Compound	Symmetry	Method	ΔHf [eV atom⁻¹]
GeSi2S6	C2/c, #15	r2SCAN+rVV10	-0.6